With r²SCAN+rVV10, we obtain for Li2ZnI4 [Pnma] a bulk modulus K of 19 GPa. Calculations on TlPb4Sb3O13 [R3m] with DFT (r2SCAN) yield an energy above hull (E_hull) of 0.0 meV atom⁻¹, an atomization energy per atom of 4.19 eV atom⁻¹, a crystal density of 8.73 g/cm^3 and a formation enthalpy with spin-orbit coupling of -1.360 eV atom⁻¹. With r²SCANh, we obtain for the rubidium potassium lanthanum chloride RbK2LaCl6 [R3] ([0001] axis strained by +4.5%, remaining dimensions unchanged) a computed direct band gap of 6.668 eV. Calculations on NbP4O12 [C2/c] with DFT (r2SCAN) yield an averaged Nb self-IFC of 445 N/m, an averaged P self-IFC of 1017 N/m and an averaged O self-IFC of 395 N/m.